First-principles data

When Hf1 Mg1 N2 (space group R-3m) (temperature: 300, carriers: holes, doping: 19) is calculated with AMSET in r2SCAN with spin-orbit coupling, the μh (AMSET, 300 K) is 96 cm²/(V s) and the p-type Seebeck coefficient S (10¹⁹ cm⁻³, 300 K, AMSET) is 275 uV/K.